Simulation summary

Crystal	Space group	Case	Theory	Remark	Computed electronic band gap [eV]
ZrTiTe3	Cmc21	-	HSE06	-	0.1
V4Cr	R-3m	+1.5% shear strain between [11-20] and [0001]	r²SCAN	-	0.0
Ge4Si5C3	P3m1, trigonal	-0.8% biaxial strain in the (0001) plane	HSE06	-	0.0
Ni3Cr2TiP6O24	R3, rhombohedral	-	HSE06	-	0.1
Y2Si3	Cmcm, orthorhombic	-	r²SCAN	-	0.0
Al5NP3As	R3m, rhombohedral	-	HSE06	-	0.7
InSnRbBr4Cl2	C2, monoclinic	-0.8% biaxial strain in the (001) plane	LDA	-	1.9
Zn5MgTe6	P3m1, trigonal	-	AM05	-	1.3
Al4Cu2AgIr	Cmm2, orthorhombic	on the lattice of IrCoCu2Al4	HSE06	-	0.0
ErN3O9	P21/c, monoclinic	-	HSE06	4f levels left out	5.3
Cd4ZnSe2Te3	Imm2	-	HSE06	-	1.4
Al5InN6	P31m, trigonal	-	B3LYP	-	4.9
GaInHgTe4	I-4, tetragonal	-	HSE06	-	1.4
C4H10N12O8	C2/c, monoclinic	at 1.5 GPa	GW (G₀W₀@r²SCAN)	-	5.9
Sn3Ca7O2	Cmmm, orthorhombic	-	HSE06	-	0.0
FeCo4Cu3	Pmmm	-	LDA	-	0.0